Calculated properties

Cd3BeTe4 (110) surface (space group P-43m), terminated by Te over 2 Cd, from the bulk band edges by HSE06 => surface electron affinity 3.58 eV
C14H28MnN6O4S2 (space group P-1) by r²SCAN+rVV10 => magnetisation 0.11 T
V2CSe (space group P63/mmc) by r2SCAN => volume 12.3 Å³ per atom
Sr2Pd3InSb4 (space group P-4m2) by r²SCAN+rVV10 => nearest neighbours (Pd–Sb) 2.63 Å, nearest neighbours (In–Sb) 2.86 Å, nearest neighbours (Sr–Sb) 3.48 Å
Y3Ga3Si2 (space group Cmcm) by r2SCAN => mean interband ε2 from 800 to 2500 nm 31
Ba2CoReO6 (space group Fm-3m) by r²SCAN+U => mean on site force constant (Ba) 106 N/m, mean on site force constant (Co) 119 N/m, mean on site force constant (Re) 638 N/m, mean on site force constant (O) 155 N/m
ScZr2In3 (space group Cmmm), -2.4% biaxial strain in the (010) plane by PBEsol => density of states within about 0.2 eV of the Fermi level 0.779 states/eV per atom, energy relative to the unstrained cell 12.58 meV/atom, mean in-plane stress, positive in tension -4.033 GPa
PdAu2 (space group C2/m) by r2SCAN => lattice constant a 8.908 Å, lattice constant b 4.079 Å, lattice constant c 5.726 Å, density 16.68 g/cm³, mean distance to the nearest neighbour 2.831 Å, β of the conventional cell 106.7 °
Ni2Pt6Al (space group C2/m) by r2SCAN => resistivity times mean free path along worst axis 16.4 ×10⁻¹⁶ Ω m², spin polarisation of current 26 %
MgZr2 (space group Cmcm) by r2SCAN => states at the Fermi level 0.69 per eV per atom
C10H8N2O8Se2V2 (space group P-1) by HSE06 => calculated band gap 3.07 eV
NiRhPtZn (space group I-4m2) by r2SCAN => shear modulus 73.5 GPa, Young's modulus 198 GPa, Poisson ratio 0.35, density 13.2 g/cm³, hydrostatic bulk modulus 213 GPa, universal anisotropy index 3.0
non-crystalline Si0.57C0.31N0.12 (2.736 g/cm3) by r2SCAN (remark: a learned potential made the glass) => static dielectric constant 13.017
brushite (CaHPO4·2H2O) by r²SCAN+rVV10 => elastic constant (C11) 115 GPa, elastic constant (C12) 32.9 GPa, elastic constant (C13) 24.0 GPa, elastic constant (C22) 101 GPa, elastic constant (C23) 52.1 GPa, elastic constant (C33) 81.4 GPa
indium trichloride (space group R-3) by r²SCAN+rVV10 => energy above hull 0.0 meV/atom, cohesive energy 3.11 eV/atom, density 3.50 g/cm³ [lab value: InCl3 (C2/m): cohesive energy 2.92 eV per atom (heats of formation), density 3.46 g/cm³ (298 K)]
trisodium trithioarsenite (space group P213), As vacancy by r²SCAN with HSE06 band edges (remark: further charges may be stable) => zero phonon line (hole capture at charge 0) 1.86 eV, classical barrier to nonradiative capture (hole capture at charge 0) 0.00 eV